Computed values

trigonal HfTa2C3 (space group P-3m1, #164) by WC => unit cell volume (Z = 1) 68.40 Å³
tetragonal VMo2SiN2 (space group P4mm, #99) by DFT-r2SCAN => unit cell volume 67.77 Å³, number of formula units Z 1, volume per atom 11.30 Å³
tetragonal Mn2ZnIn (space group P4/mmm, #123) by DFT-r2SCAN => unit cell volume (4 atoms) 65.60 Å³
CsRbPtH4 (space group I-4m2) by DFT-HSE06 => conventional cell volume (14 atoms) 324.6 Å³
tetragonal BeZnSi2P4 (space group I-4, #82) by BLYP => volume of the conventional unit cell 302.2 Å³, number of atoms in the cell 16
W2MoN3 (space group Immm) by MACE-MPA-0 (machine-learned potential) => unit cell volume (Z = 2) 127.3 Å³
chalcopyrite MgGeAs2 by DFT-PBEsol => conventional cell volume (Z = 4) 394.3 Å³
trigonal HfPtS2Se2 (space group P3m1, #156) by r²SCAN+rVV10 => volume of the conventional unit cell (6 atoms) 132.2 Å³
tetragonal VAs (space group I4_1md, #109) by r²SCAN+rVV10 => unit cell volume (8 atoms) 119.0 Å³, volume per atom 14.88 Å³
MgSiO3 (space group Pmma) by DFT-r2SCAN => cell volume 110.7 Å³, number of formula units Z 2
triclinic SiSe (space group P-1, #2) by r²SCAN+rVV10 => conventional cell volume 1987 Å³, number of atoms in the cell 80
Gd2B3C2 (space group Cmmm) by SevenNet-l3i5 (machine-learned potential) => unit cell volume 174.4 Å³, number of formula units Z 2
rhombohedral TlPF6 (space group R-3m, #166) by r²SCAN+rVV10 => unit cell volume (hexagonal axes) 338.4 Å³, number of formula units Z 3
Al2SnI6 (space group R3) by HSE06+D3 => volume of the conventional unit cell (hexagonal axes) 1169 Å³, number of formula units Z 3
orthorhombic GaScN2 (space group Pmc2_1, #26) by DFT-PBE => cell volume V 105.0 Å³, number of atoms in the cell 8
MgBe2S3 (space group Cc) by r²SCAN+rVV10 => unit-cell volume 401.3 Å³, number of atoms in the cell 24
ZrTiAu8 (space group P4/m) by PET-OMat-S (machine-learned potential) => conventional cell volume 178.1 Å³, number of atoms in the cell 10
tetragonal La2ScAlO6 (space group P4/mmm, #123) by DFT-PBE => cell volume V 123.3 Å³, number of formula units Z 1
tetragonal AlTaO4 (space group P-4m2, #115) by DFT (LDA) => conventional cell volume (Z = 1) 57.22 Å³, volume per atom 9.537 Å³
monoclinic V3NiIr2 (space group C2/m, #12) by SevenNet-0 (machine-learned potential) (remark: doubtful: it relaxed to a cell whose proportions differ from the given one's by over 8%) => cell volume 158.2 Å³, number of atoms in the cell 12
tetragonal Mg3AgCu2 (space group P4/mmm, #123) by DFT-r2SCAN => unit cell volume 96.85 Å³, number of formula units Z 1
cubic IrAsTe (space group P2_13, #198) by DFT-HSE06 => unit cell volume (Z = 4) 234.6 Å³
Zr4AgGa (space group I422) by DFT-PBEsol => unit cell volume (Z = 2) 241.1 Å³, volume per atom 20.09 Å³
Ba2HfSe4 (space group I4/mmm) by OFR2 => unit-cell volume 422.5 Å³, number of atoms in the cell 14